According to SCAN0, Mg2AgAlS4 [Aem2] (remark: doubtful: it includes the strain energy of another functional's geometry) has an energy relative to the I-42m order of 30.82 meV/atom.
At the PBEsol level, In3AlSb4 [Amm2] shows an energy relative to the I-42m order of 6.382 meV/atom.
According to r2SCAN, Ag2Li2TiS4 [C2] (remark: doubtful: it includes the strain energy of another functional's geometry) has an energy relative to the I-42m order of -21.52 meV/atom.